Simulation summary

Crystal, Symmetry, Case, Functional, Remark, "κL along b at room temperature (r2SCAN, phonon BTE, modified mass for one element) [W/m-K]", c-axis lattice thermal conductivity at room temperature from the Boltzmann transport equation in r2SCAN with the atomic mass of one element altered [W/m-K]
In2PbTe, I-42d, "temperature: 300, mass of: Pb, mass: 118.7", "Boltzmann equation in r2SCAN+rVV10, with Pb's mass set to 118.7", "without scattering by electrons; metallic, and in good metals electrons carry most of the heat; the lattice part leaves out scattering by electrons, so may be too high", 1.42, 1.30